When a-Co56B35Si9 is calculated with r²SCAN (remark: a learned potential made the glass), the density is 7.362 g/cm³, the mean coordination is 11.38, the mean bond length is 2.308 Å and the formation energy is -0.084 eV/atom.